Computed values

solid hydrogen peroxide (HO) (at 6 GPa) was studied in r2SCAN+D3(BJ) (remark: without LO-TO splitting), where its highest phonon wavenumber at q = 0 (without LO–TO splitting) equals 3256 cm^-1.
Ga<sub>3</sub>AlPAs<sub>3</sub> (space group P3m1, #156) (ε<sub>biax</sub> = +1% in the (0001) plane) was studied in DFT-r2SCAN (remark: without LO-TO splitting), where its highest phonon wavenumber at q = 0 (without LO–TO splitting) equals 379 cm^-1.
Within DFT-HSE06, Mg<sub>4</sub>CuAl (space group I422, #97) (remark: without LO-TO splitting) is found to have a highest phonon wavenumber at q = 0 (without LO–TO splitting) of 312 cm^-1.
FePdAl<sub>2</sub> (space group P4/mmm, #123) was studied in MACE-MPA-0 (machine-learned potential) (remark: without LO-TO splitting), where its highest phonon wavenumber at q = 0 (without LO–TO splitting) equals 364 cm^-1.
Within r2SCAN+U, Dy<sub>2</sub>Mo<sub>2</sub>O<sub>7</sub> (space group I4<sub>1</sub>/a, #88) (remark: without LO-TO splitting) is found to have a highest phonon wavenumber at q = 0 (without LO–TO splitting) of 744 cm^-1.
Within DFT-r2SCAN, CsCl-type RuSi (space group Pm-3m) (remark: without LO-TO splitting) is found to have a highest phonon wavenumber at q = 0 (without LO–TO splitting) of 233 cm^-1.
HfZrC2 (space group P4/mmm) was studied in PET-OMAD-S (machine-learned potential) (remark: without LO-TO splitting), where its highest phonon wavenumber at q = 0 (without LO–TO splitting) equals 548 cm^-1.
Within PET-OMAD-S (machine-learned potential), Ti3VC2As2 (space group P3m1) (remark: without LO-TO splitting) is found to have a highest phonon wavenumber at q = 0 (without LO–TO splitting) of 616 cm^-1.
Within r2SCAN+rVV10, Sn<sub>3</sub>S<sub>2</sub>Se<sub>4</sub> (space group P-3m1, #164) (remark: without LO-TO splitting) is found to have a highest phonon wavenumber at q = 0 (without LO–TO splitting) of 333 cm^-1.
Within DFT-PBEsol, Ni<sub>6</sub>AlAs (space group P4/mmm, #123) (remark: without LO-TO splitting) is found to have a highest phonon wavenumber at q = 0 (without LO–TO splitting) of 341 cm^-1.
Within DFT-r2SCAN, SrZn<sub>2</sub>Ti<sub>2</sub>O<sub>7</sub> (space group Imm2, #44) (remark: without LO-TO splitting) is found to have a highest phonon wavenumber at q = 0 (without LO–TO splitting) of 746 cm^-1.
Pt<sub>2</sub>PbGa<sub>2</sub> (space group P6<sub>3</sub>/mmc, #194) was studied in DFT-PBEsol (remark: without LO-TO splitting), where its highest phonon wavenumber at q = 0 (without LO–TO splitting) equals 192 cm^-1.
Within DFT-r2SCAN, MgCd<sub>5</sub>Te<sub>6</sub> (space group C222, #21) (shear strain of +4.5% between the [010] and [001] directions) (remark: without LO-TO splitting) is found to have a highest phonon wavenumber at q = 0 (without LO–TO splitting) of 249 cm^-1.
BeAu2Br4 (space group I-42m) was studied in PET-OMAD-S (machine-learned potential) (remark: without LO-TO splitting), where its highest phonon wavenumber at q = 0 (without LO–TO splitting) equals 478 cm^-1.
KLi<sub>2</sub>P (space group Fm-3m, #225) was studied in PET-OMat-S+D3(BJ) (machine-learned potential) (remark: without LO-TO splitting), where its highest phonon wavenumber at q = 0 (without LO–TO splitting) equals 300 cm^-1.
BaCa3Ni6Cu2 (space group R3m) was studied in MACE-MPA-0 (machine-learned potential) (remark: without LO-TO splitting), where its highest phonon wavenumber at q = 0 (without LO–TO splitting) equals 198 cm^-1.
Ta<sub>2</sub>VSiC<sub>4</sub> (space group P3m1, #156) was studied in DFT-HSE06 (remark: without LO-TO splitting), where its highest phonon wavenumber at q = 0 (without LO–TO splitting) equals 707 cm^-1.
Within DFT-HSE06, ZnCd<sub>2</sub>Se<sub>3</sub> (space group P3m1, #156) (-3% uniaxial deformation along [0001]) (remark: without LO-TO splitting) is found to have a highest phonon wavenumber at q = 0 (without LO–TO splitting) of 236 cm^-1.
BaAl<sub>2</sub>Si<sub>2</sub>O<sub>8</sub> (space group P-3m1, #164) was studied in DFT-r2SCAN (remark: has imaginary modes; without LO-TO splitting), where its highest phonon wavenumber at q = 0 (without LO–TO splitting) equals 1169 cm^-1.
Ni(SCN)<sub>2</sub> (space group C2/m, #12) was studied in r2SCAN+rVV10 (remark: without LO-TO splitting), where its highest phonon wavenumber at q = 0 (without LO–TO splitting) equals 2189 cm^-1.
Within r2SCAN+U, SrCr(PO<sub>4</sub>)<sub>2</sub> (space group C2/m, #12) (remark: has imaginary modes; without LO-TO splitting) is found to have a highest phonon wavenumber at q = 0 (without LO–TO splitting) of 1172 cm^-1.
Fr<sub>2</sub>MgTe<sub>2</sub> (space group Ibam, #72) was studied in DFT-r2SCAN (remark: without LO-TO splitting), where its highest phonon wavenumber at q = 0 (without LO–TO splitting) equals 271 cm^-1.
As measured, unstrained GeO2 (rutile, P42/mnm) has a highest zone-centre phonon of 870 cm⁻¹ (B2g Raman). rutile GeO<sub>2</sub> (space group P4<sub>2</sub>/mnm, #136) (shear strain of +3% between the [001] and [110] directions) was studied in DFT-r2SCAN (remark: without LO-TO splitting), where its highest phonon wavenumber at q = 0 (without LO–TO splitting) equals 856 cm^-1.
Li<sub>2</sub>Ge<sub>4</sub>Sb<sub>5</sub>As (space group Cm, #8) was studied in DFT-r2SCAN (remark: without LO-TO splitting), where its highest phonon wavenumber at q = 0 (without LO–TO splitting) equals 442 cm^-1.